DFT-r2SCAN run on MgRu2Sb (No. 194) finished: net magnetic moment = 0.00 μB per formula unit
DFT-r2SCAN run on RuOsAl2 (No. 225) finished: net magnetic moment = 0.00 μB per formula unit
DFT-r2SCAN run on Sr2Ir3O8 (No. 12) finished: net moment = 0.00 μB/formula unit
r2SCAN+rVV10 run on MgInGaTe2Se2 (No. 1) finished: magnetic moment = 0.00 μB per formula unit
DFT-PBEsol run on CoCl2 (P-3m1) (remark: other calculations of this phase find no net moment) finished: net magnetisation per formula unit = 3.00 Bohr magnetons
r2SCAN+U run on Sr4Fe4O11 (No. 58) finished: magnetic moment = 0.00 μB/formula unit
vdW-DF3-opt2 run on RbIrSi (P4/nmm) finished: magnetic moment per formula unit = 0.00 μB
r2SCAN+U run on Sr2Fe2O5 (No. 123) finished: magnetic moment = 0.00 μB/formula unit
DFT-r2SCAN run on ZnCr5Se8 (No. 216) finished: magnetic moment = 16.00 μB/formula unit
AM05 run on Ba6FeCoC8 (P-1) (remark: another spin order may be lower) finished: magnetic moment = 1.14 μB/formula unit
DFT-PBEsol run on CuZn2GaO4 (No. 31) finished: magnetic moment = 0.00 μB/formula unit
HSE06+D3 run on Cd(NO3)(OH)·H2O (No. 61) finished: total spin moment per formula unit = 0.00 μB